Calculated properties

Formula, Symmetry, Method, Result
Li4Ni2Fe5O12, P2_1, r2SCAN+U, unit-cell volume (46 atoms) 428.7 Å³
NiCuAl2, P4/mmm, DFT-PBE, unit-cell volume (4 atoms) 50.43 Å³; volume per atom 12.61 Å³
NaReN2, P-6m2, DFT-r2SCAN, unit-cell volume (4 atoms) 41.92 Å³
PbWS2Se2, Cm, rVV10, unit-cell volume 305.8 Å³; number of formula units Z 2
InAlPSb, P3m1, PET-OMAD-S (machine-learned potential), unit-cell volume 108.5 Å³; number of atoms in the cell 4
ZrC2N4, Aea2, r2SCAN+rVV10, unit-cell volume (Z = 4) 263.5 Å³
NdZn4, Cmcm, DFT-r2SCAN, unit-cell volume (20 atoms) 370.8 Å³
MgAg2SiTeSe3, Cc, DFT-r2SCAN, unit-cell volume (32 atoms) 859.8 Å³
YZr2N3, I4/mmm, rev-vdW-DF2, unit-cell volume (Z = 2) 152.7 Å³; volume per atom 12.72 Å³
Cs16Pb4Hf3O12, P-43n, DFT-HSE06, unit-cell volume 2161 Å³; number of formula units Z 2
RbKTl2Br3Cl, Pm, PET-MAD-S 1.6 (machine-learned potential), unit-cell volume 296.5 Å³; number of atoms in the cell 8; volume per atom 37.06 Å³
PdNi3In2, P-6m2, PET-OMat-S (machine-learned potential), unit-cell volume 99.41 Å³; number of formula units Z 1